Computed values

- CsKVF7 (#59): r²SCAN+U cell volume (20 atoms) 343.4 Å³, volume per atom 17.17 Å³
- stannite Ag2CdGeSe4: PBEsol cell volume (16 atoms) 411.2 Å³, volume per atom 25.70 Å³